{"compound": "Au4CdK2S4", "space_group": "Ibam", "method": "DFT-r2SCAN", "bulk modulus [GPa]": 32}
{"compound": "AlPt2Sc2", "space_group": "Immm", "method": "DFT-r2SCAN", "bulk modulus [GPa]": 140}
{"compound": "Rh3Y4", "space_group": "I-43d", "method": "DFT-r2SCAN", "bulk modulus [GPa]": 87}
{"compound": "LaPt2ScZn", "space_group": "I-4m2", "method": "DFT-r2SCAN", "bulk modulus [GPa]": 108}
{"compound": "τ-boride B6Hf2Ni21", "method": "DFT-r2SCAN", "bulk modulus [GPa]": 246}
{"compound": "InO6OsSr2", "space_group": "P2_1/c", "method": "DFT-r2SCAN", "bulk modulus [GPa]": 163}
{"compound": "La3Pt4Si4", "space_group": "Immm", "method": "DFT-r2SCAN", "bulk modulus [GPa]": 126}
{"compound": "AsHgSbSn", "space_group": "I2_12_12_1", "method": "PET-OMAD-S (machine-learned potential)", "bulk modulus [GPa]": 47}
{"compound": "B2Ca3Ni7", "space_group": "R-3m", "method": "DFT-r2SCAN", "bulk modulus [GPa]": 114}
{"compound": "RbCdCl3", "space_group": "Pnma", "method": "r²SCAN+rVV10", "bulk modulus [GPa]": 25}
{"compound": "α-MoSi2", "space_group": "I4/mmm", "method": "PBE+D3", "bulk modulus [GPa]": 223, "experiment": "bulk modulus = 210 GPa"}
{"compound": "Cr3Ge3HfTi2", "space_group": "Amm2", "method": "DFT-r2SCAN", "bulk modulus [GPa]": 124}
{"compound": "garnet-type Cr2F12Li3Na3", "method": "r²SCAN+U", "bulk modulus [GPa]": 50}
{"compound": "V6AlP", "space_group": "Pm-3", "method": "DFT-r2SCAN", "bulk modulus [GPa]": 193}
{"compound": "Ag4LaZn", "space_group": "F-43m", "method": "DFT-r2SCAN", "bulk modulus [GPa]": 82}
{"compound": "GeNiRuSiSr", "space_group": "C222_1", "method": "DFT-PBEsol", "bulk modulus [GPa]": 92}
{"compound": "Al5CuTe8", "space_group": "P-42m", "method": "r²SCAN+rVV10", "bulk modulus [GPa]": 39}
{"compound": "AsInS4", "space_group": "I-4", "method": "DFT-PBEsol", "bulk modulus [GPa]": 18}
{"compound": "V6Rh5Pt", "space_group": "Immm", "method": "DFT-r2SCAN", "bulk modulus [GPa]": 218}
{"compound": "AgBaIn3", "space_group": "Cmcm", "method": "DFT-r2SCAN", "bulk modulus [GPa]": 46}
{"compound": "Ca4HfO8Pt", "space_group": "P2/m", "method": "MACE-MPA-0 (machine-learned potential)", "bulk modulus [GPa]": 119}
{"compound": "AuCsS", "space_group": "Cmcm", "method": "r²SCAN+rVV10", "bulk modulus [GPa]": 19}
{"compound": "C20H14O10Zn", "space_group": "P-1", "method": "r²SCAN+rVV10", "bulk modulus [GPa]": 22}
{"compound": "NaGaH3", "space_group": "P21/c", "method": "DFT-r2SCAN", "bulk modulus [GPa]": 18}